{"compound": "tetragonal InAsS4", "space_group": "#82", "method": "PBEsol", "static relative permittivity": 10.5}
{"compound": "triclinic Ti4O7", "space_group": "#1", "method": "r2SCAN+U", "vibrational free energy F_vib at T = 50 K [meV per atom]": 70, "vibrational free energy F_vib at T = 100 K [meV per atom]": 69, "vibrational free energy F_vib at T = 200 K [meV per atom]": 63, "vibrational free energy F_vib at T = 298 K [meV per atom]": 50, "vibrational free energy F_vib at T = 600 K [meV per atom]": -26, "vibrational free energy F_vib at T = 1000 K [meV per atom]": -182}
{"compound": "WMoSe4", "space_group": "P-6m2", "method": "r2SCAN+rVV10 and r2SCAN", "remark": "signs depend on the cell's orientation", "piezoelectric charge coefficient d22 [pC/N]": -2.9}
{"compound": "orthorhombic BaSrPdAg", "space_group": "#38", "method": "r2SCAN", "maximum phonon energy [meV]": 16}
{"compound": "orthorhombic Sc3Cu", "space_group": "#62", "method": "r2SCAN", "width of the hyperbolic energy window [eV]": 0.00, "chroma √(a*² + b*²)": 4, "lightness L*": 78, "red–green coordinate a*": 0.00, "CIELAB yellow-blue coordinate b*": 4, "minimum plasma energy over polarizations [eV]": 1.13}
{"compound": "cubic TiRh7", "space_group": "#225", "system": "(110) plane strained biaxially by +2%", "method": "WC", "remark": "doubtful: the k-mesh, or the interpolation on it, may be too coarse", "density of states N(E) averaged over approximately EF ± 0.2 eV [states/eV per atom]": 0.955}
{"compound": "tetragonal Tl2TiI2Cl4", "space_group": "#139", "method": "r2SCAN+rVV10", "electron effective mass for density of states calculations [m₀]": 5.5, "NC (300 K) [cm⁻³]": 3.2e+20, "energy separation to the next conduction band [eV]": 0.00, "mh* [m₀]": 0.64, "DOS effective mass m*_DOS (holes) [m₀]": 1.1, "VB effective density of states at 300 K [cm⁻³]": 2.9e+19}
{"compound": "ZnGa2S4", "space_group": "P-42m", "system": "Li on Zn's site", "method": "HSE06", "remark": "further charges may be stable", "trap level Et − Ev (0/-) [eV]": 0.52, "trap depth Ec − Et (0/-) [eV]": 2.65}